Calculated properties

Task: estimate the DFT-r2SCAN result for trigonal LiPd₂Sn₂ (P3̄m1).
Answer: theoretical E_g (with SOC) 0.00 eV

Q: What does DFT-HSE06 give for a random solid solution of Cu₂Cd₀.₀₈₃Mg₀.₉₁₇SiSe₄ (Pmn2₁)?
A: The theoretical E_g (with SOC) is 2.04 eV and the theoretical bandgap bowing coefficient b is 0.15 eV.